Compound	Symmetry	experiment	Functional	Calculated band gap [eV]
CaH2P2O7	#15	-	HSE06	7.70
NaCa2InCl6	#146	-	TPSSh	4.40
GaSb	#136	GaSb (F-43m): band gap 0.68 eV (300 K)	HSE06	0.71
SnPtS2SeTe	#8	-	optB88-vdW	0.00